Simulation summary

crystal; space group; functional; cell volume V [Å³]; number of formula units Z
LuGa3; Pm-3m; PET-OMAD-S (machine-learned potential); 71.32; 1
WAu; Cmme, orthorhombic; r2SCAN+SOC; 132.5; 4